Simulation summary

BaTeO3 (space group P21/m)
functional: r²SCAN
high-frequency dielectric constant: 3.72

zircon ScVO4
functional: r²SCAN
high-frequency dielectric constant: 4.67